Calculated properties

| compound | space group | system | method | remark | result | measured |
|---|---|---|---|---|---|---|
| K3Tl5Br8 | R-3m | - | r2SCAN+rVV10 | - | energy above hull 23 meV/atom; cohesive energy 2.97 eV/atom; density 5.17 g/cm³; formation energy with spin-orbit coupling -1.262 eV/atom | - |
| CdAs<sub>2</sub> | I4<sub>1</sub>22, no. 98 | - | r2SCAN+rVV10 | without LO-TO splitting | highest zone-center phonon 258 cm⁻¹ | - |
| Zr<sub>4</sub>IrPd | P4/mcc, no. 124 | - | r2SCAN | - | plasma frequency 2.48 eV; rms Fermi velocity 2.11 ×10⁵ m/s; resistivity times mean free path 18.8 ×10⁻¹⁶ Ω m²; lowest plasma frequency 2.35 eV; highest plasma frequency 2.72 eV; resistivity times mean free path along best axis 16.8 ×10⁻¹⁶ Ω m² | - |
| Rb<sub>2</sub>Ga<sub>2</sub>Se<sub>3</sub> | C2/m, no. 12 | - | r2SCAN+rVV10 | - | electrons per atom (filled shells, Rb 4p) 6.0; band centre from the valence band top (filled shells, Rb 4p) -11.16 eV; electrons per atom (filled shells, Ga 4s) 1.1; band centre from the valence band top (filled shells, Ga 4s) -6.39 eV; electrons per atom (filled shells, Ga 4p) 1.8; electrons per atom (filled shells, Se 4p) 4.8 | - |
| BaRhIn4 | Pmma | - | r2SCAN with the coupling to phonons | - | Sommerfeld coefficient γ in r2SCAN, with any correction for spin-orbit coupling 4.98 mJ/(mol K²) | - |
| Zr4N3 | R3m | +1.6% biaxial strain in the (0001) plane | r2SCAN | - | strain normal to the (0001) plane -1.044 % | - |
| beta-Si<sub>3</sub>N<sub>4</sub> | - | germanium-titanium pair (Ge<sub>Si</sub>–Ti<sub>Si</sub>) | HSE06 | - | binding energy (positive if they attract) (Fermi level at the valence band's top) -0.02 eV; binding energy (positive if they attract) (Fermi level at mid-gap) -0.02 eV; binding energy (positive if they attract) (between neutral defects) -0.02 eV | - |
| BaIn2Sb2 | P63/mmc | - | r2SCAN+rVV10 | - | bulk modulus 40 GPa | - |
| orthorhombic MoP<sub>2</sub>(111)/rhombohedral Bi<sub>2</sub>Te<sub>3</sub>(0001) interface | - | - | r2SCAN+rVV10 | - | shortest distance across 2.88 Å; interface dipole 0.425 eV | - |
| Y<sub>2</sub>Mg<sub>3</sub>Pd<sub>4</sub> | P-3m1, no. 164 | - | r2SCAN | - | width of hyperbolic range 0.00 eV; mean interband ε2 from 800 to 2500 nm 28 | - |
| a-HfO<sub>2</sub>-SiO<sub>2</sub>-ZrO<sub>2</sub>-Al<sub>2</sub>O<sub>3</sub> (16.5 mol% SiO<sub>2</sub>, 8.2 mol% ZrO<sub>2</sub> and 3.1 mol% Al<sub>2</sub>O<sub>3</sub>, balance HfO<sub>2</sub>) | - | - | r2SCAN | a learned potential made the glass | static dielectric constant 15.983 | - |
| Y<sub>2</sub>Cu<sub>3</sub>Ga<sub>5</sub> | Ibam, no. 72 | - | r2SCAN | - | shear modulus 49 GPa; Young's modulus 126 GPa | - |
| K<sub>2</sub>FeP<sub>2</sub>O<sub>6</sub> | C2/m, no. 12 | - | HSE06 | - | calculated band gap 4.05 eV | - |
| CaCo(AsO4)F | C2/c | - | HSE06 | - | calculated least direct gap 4.41 eV | - |
| α-ZrI<sub>2</sub> | - | 2D sheet, 1 ML | HSE06+BSE | - | binding energy of the lowest direct exciton 0.506 eV; energy of the lowest bright exciton 0.500 eV | - |
| Ba<sub>2</sub>Mg<sub>4</sub>InGa<sub>3</sub> | P-4m2, no. 115 | - | r2SCAN | - | permittivity at 633 nm (ε1) 1.4; permittivity at 633 nm (ε2) 13 | - |
| permingeatite (Cu<sub>3</sub>SbSe<sub>4</sub>) | - | - | LAK | - | formation energy -0.27 eV per atom | formation enthalpy = -178.6 kJ/mol (298 K, EMF) |
| PdSeO4 | C2/c | - | r2SCAN + spin-orbit coupling | - | valence spin splitting 0.00 meV; valence spin splitting coefficient α 0.00 eV Å; conduction spin splitting 0.00 meV; conduction spin splitting coefficient α 0.00 eV Å | - |
| BaAu<sub>2</sub>S<sub>2</sub> | I4<sub>1</sub>/amd, no. 141 | - | r2SCAN + spin-orbit coupling | - | undoped Seebeck coefficient (900 K) -417 μV/K | - |
| Ti<sub>2</sub>Pd<sub>2</sub>Sn | Cmcm, no. 63 | - | r2SCAN | - | states at Fermi level with spin-orbit coupling 0.51 per eV per atom | - |
| Er(SO<sub>4</sub>)(OH) | P2<sub>1</sub>/c, no. 14 | - | r2SCAN shifted to the HSE06 gap | - | refractive index at long wavelengths 1.70; electronic permittivity 2.89; refractive index at 589 nm 1.71; birefringence at long wavelengths 0.012; birefringence at 589 nm 0.013; Abbe number 76 | - |
| BaPdAs<sub>2</sub> | Cmcm, no. 63 | - | HSE06 + spin-orbit coupling | - | undoped Seebeck coefficient with scattering by density of states (300 K) -7 μV/K; undoped Seebeck coefficient with scattering by density of states (600 K) -16 μV/K; undoped Seebeck coefficient with scattering by density of states (900 K) -19 μV/K | - |
| β-AlF<sub>3</sub> | - | - | HSE06 | - | calculated band gap 10.26 eV | AlF3 (R-3c): band gap = 11.0 eV (approximate value) |
| NaCm(CO<sub>3</sub>)<sub>2</sub> | Pmc2<sub>1</sub>, no. 26 | - | HSE06 | - | calculated least direct gap 6.31 eV; calculated band gap with spin-orbit coupling 5.82 eV | - |
| BaCu<sub>2</sub>O<sub>2</sub> | I4<sub>1</sub>/amd, no. 141 | electron trapped by its own lattice distortion | r2SCAN | no self-trapped carrier was found | trapping energy 0.00 eV | - |
| cubic SrO(100)/rhombohedral GeTe(11-20) interface | - | - | r2SCAN+rVV10 | - | work of separation 0.37 J/m²; shortest distance across 3.47 Å; interface dipole -0.64 eV | - |
| Th | Fm-3m, no. 225 | - | r2SCAN | - | bulk modulus 56 GPa | bulk modulus = 54.3 GPa (measurement temperature between 1 and 300 K) |
| Ti<sub>2</sub>IrPt<sub>5</sub> | Pbam, no. 55 | - | r2SCAN | - | plasma frequency 3.12 eV; rms Fermi velocity 3.53 ×10⁵ m/s; resistivity times mean free path 20.2 ×10⁻¹⁶ Ω m²; lowest plasma frequency 2.90 eV; highest plasma frequency 3.47 eV; resistivity times mean free path along best axis 16.0 ×10⁻¹⁶ Ω m² | - |
| a-Si<sub>0.3333</sub>O<sub>0.6667</sub> | - | interstitial platinum atom (Pt<sub>i</sub>), site-averaged | r2SCAN | the same calculation in HSE06 failed its lab check; a learned potential made the glass | transition level above valence band (+2/+1) 0.42 eV; transition level above valence band (+1/0) 1.99 eV; transition level above valence band (0/-1) 4.98 eV | - |
| Ca<sub>2</sub>InSbAs | P2<sub>1</sub>/m, no. 11 | - | r2SCAN+rVV10 | - | interband ε2 (3 eV) 11; interband ε2 (5 eV) 8.1 | - |
| KAcTe<sub>2</sub> | P6<sub>3</sub>/mmc, no. 194 | - | r2SCAN+rVV10 shifted to the HSE06 gap | - | calculated onset above band gap 0.40 eV; onset of direct absorption at 10 per μm 3.04 eV; direct absorption at 589 nm 0.00 per μm; efficiency of an ideal solar cell 0.5 μm thick by direct absorption 5.5 % | - |
| BaCuScS3 | Cmcm | Mg on Sc's site | r2SCAN with HSE06 band edges | - | transition level above valence band (0/-1) 0.03 eV; transition level below conduction band (0/-1) 1.74 eV | - |